When a Pr-on-La substitution (Pr_La) in orthorhombic perovskite LaScO3 (in the growth that favours it most) is calculated with r2SCAN with HSE06 band edges, the formation energy with Fermi level at valence band top (charge 0) is -0.02 eV.
When V on Cu's site in Cu2Ga2Te3S (C2) (in the growth that favours it most) is calculated with r2SCAN+rVV10 with HSE06 band edges, the formation energy with Fermi level at valence band top (charge +2) is 0.98 eV, the formation energy with Fermi level at valence band top (charge +1) is 1.09 eV, the formation energy with Fermi level at valence band top (charge 0) is 2.28 eV, the formation energy with Fermi level at valence band top (charge -1) is 3.87 eV, the formation energy with Fermi level at valence band top (charge -2) is 5.21 eV and the formation energy with Fermi level at valence band top (charge -3) is 7.23 eV.
When interstitial As in chalcopyrite CdSnAs2 (I-42d) (in the growth that favours it most) is calculated with r2SCAN+rVV10 with HSE06 band edges, the formation energy with Fermi level at valence band top (charge +3) is 2.41 eV, the formation energy with Fermi level at valence band top (charge +2) is 2.02 eV, the formation energy with Fermi level at valence band top (charge +1) is 1.89 eV and the formation energy with Fermi level at valence band top (charge 0) is 2.16 eV.
We ran r2SCAN+rVV10 with HSE06 band edges on the Cd vacancy (V_Cd) in CdIn4As4Se (R3m) (in the growth that favours it most) (remark: further charges may be stable) and found that its formation energy with Fermi level at valence band top (charge -1) is 2.17 eV and its formation energy with Fermi level at valence band top (charge -2) is 2.28 eV.
We ran r2SCAN with HSE06 band edges on a S antisite on the Se site (S_Se) in Cu2CdSiSeS3 (Cm) (in the growth that favours it most) and found that its formation energy with Fermi level at valence band top (charge 0) is -0.08 eV.
When the Cu vacancy (V_Cu) in CuNb3O8 (P2_1/c) (in the growth that favours it most) is calculated with r2SCAN with HSE06 band edges (remark: further charges may be stable), the formation energy with Fermi level at valence band top (charge -1) is 0.81 eV.
We ran r2SCAN with HSE06 band edges on a Ho-on-Mg substitution (Ho_Mg) in Mg2Ti3O8 (P6_3mc) (site 2b at 1/3 2/3 0.39, in the growth that favours it most) (remark: further charges may be stable) and found that its formation energy with Fermi level at valence band top (charge +1) is -3.43 eV.
When a F-on-O substitution (F_O) in high-temperature monoclinic BiPO4 (site 2e at 0.37 0.25 0.6, in the growth that favours it most) is calculated with r2SCAN with HSE06 band edges, the formation energy with Fermi level at valence band top (charge +1) is -2.44 eV, the formation energy with Fermi level at valence band top (charge 0) is 2.03 eV and the formation energy with Fermi level at valence band top (charge -1) is 5.34 eV.